Calculated properties

With r²SCAN, we obtain for BePtTh (P-6m2) a volume of the unit cell (Z = 1) of 59.01 Å³. Calculations on RhSiYZn (Cmcm) with r²SCAN yield a unit cell volume (Z = 4) of 293.3 Å³. Calculations on Sn7Se5Te2 (R-3m) with HSE yield a cell volume (hexagonal axes, 42 atoms) of 1197 Å³. With r²SCAN, we obtain for ordered HgSe0.5S0.5 (P-4m2) a unit cell volume of 111.0 Å³, a number of atoms in the cell of 4 and a volume per atom of 27.75 Å³.